DFT results

Within r2SCAN, RbAl(SeO3)(SeO4) (R-3m) is found to have an electron density of states mass of 1.1 m_e, an effective density of conduction states at 300 K of 2.7e+19 per cm³, a distance to the next conduction band of 0.22 eV, a hole mass of 2.1 m_e, a hole density of states mass of 3.5 m_e and an effective density of valence states at 300 K of 1.6e+20 per cm³.
Within PBEsol+DMFT, a neutral vacant Ag site (site 2 of 2) in Ag₃Ni₃TeO₈ (C2/m, #12) (30-atom supercell) is found to have a largest lasting moment of a d shell in the paramagnet of 1.835 μB and a largest instantaneous moment of a d shell of 1.886 μB.
Sn₄TeS₃ (Pm, #6) (300 K) was studied in r2SCAN+rVV10, where its median speed (heat carriers along the worst direction) equals 1.3 km/s and its median lifetime (heat carriers along the worst direction) equals 17 ps.
palladium(IV) oxide (P3̄m1, #164) was studied in PBEsol+DMFT, where its largest lasting moment of a d shell in the paramagnet equals 0.029 μB and its largest instantaneous moment of a d shell equals 1.117 μB.
SrLaVO₄ (I4mm, #107) was studied in GW (G₀W₀@HSE06), where its computed least direct gap equals 2.43 eV, its computed band gap with spin-orbit coupling equals 2.40 eV, its quasiparticle weight at valence top equals 0.76 and its quasiparticle weight at conduction bottom equals 0.78.
Within r2SCAN, Cs₃TlV₂O₈ (P3̄m1, #164) is found to have an electron effective mass of 11.00 electron masses.
Within r2SCAN+rVV10, Pnma SrY2O4(001) on Pm-3m BaSnO3(110) is found to have a work of separation of 1.75 J/m², a shortest distance across of 2.04 Å and an interface dipole of -0.480 eV.
Within r2SCAN+SOC, BiRhTeO₆ (P3̄1c, #163) (remark: The undoped crystal's own electrons and holes change the coefficient by 10 μV/K or more up to 10¹⁸ per cm³ at 900 K, and the second set's often at heavier doping and lower temperature too. Those values hang on the gap, and on giving electrons and holes the same relaxation time. r2SCAN usually makes a gap too narrow. HSE06 gives these bands a gap of 2.36 eV) is found to have a undoped Seebeck coefficient (600 K) of -552 μV/K and a undoped Seebeck coefficient (900 K) of -425 μV/K.
Within r2SCAN, Y₂ZrPt₉ (P4/mmm, #123) is found to have an interband ε2 (0.5 eV) of 13, an interband ε2 (0.75 eV) of 14, an interband ε2 (1 eV) of 10, an interband ε2 (1.25 eV) of 21, an interband ε2 (1.5 eV) of 16 and an interband ε2 (2 eV) of 31.
Within r2SCAN+U, FeRuO₄ (I4₁md, #109) (600 K) is found to have a cubic forces at classical thermal displacements percent of harmonic of 21, a four phonon percent of heat carrying phonons scattering of 8 and a tunnelling percent of conductivity of 10.
RbCrI₃ (C2/m, #12) (ferromagnetic) was studied in PBEsol, where its magnetic moment equals 0.80 μB per atom.
Within HSE06, CaMn₂O₆ (C2/m, #12) is found to have a computed least direct gap of 1.88 eV.